compound  space group  method  result
CuHfHgNaSSe3  P1, triclinic  SevenNet-0 (machine-learned potential)  unit cell volume (8 atoms) 219.9 Å³
ScTi4B6C2  R-3m  r2SCAN  cell volume (hexagonal axes) 365.4 Å³; number of atoms in the cell 39; volume per atom 9.370 Å³
Au2In4La3  C2/m, monoclinic  r2SCAN  cell volume 483.7 Å³; number of atoms in the cell 18
Ca2Se3Sn  P-3m1, trigonal  HSE06  unit cell volume (Z = 1) 161.3 Å³; volume per atom 26.89 Å³